At the HSE06 with spin-orbit coupling where it matters, at 300 K level, Al2In4S9 (space group P63cm) (carriers: electrons) shows an n-type DOS effective mass md* at the HSE06 level of 1.74 m₀.